1. Cs2NaNiF6 [C2/m]: r²SCAN+U conduction-band density-of-states effective mass 5.8 m_0, effective density of states in the conduction band at room temperature 3.5e+20 per cm³, gap to the next-higher conduction band in the same spin channel 0.18 eV, separation between E_c↑ and E_c↓ 1.44 eV, density of states effective mass of holes 15 m_0, valence-band effective DOS at room temperature 1.5e+21 per cm³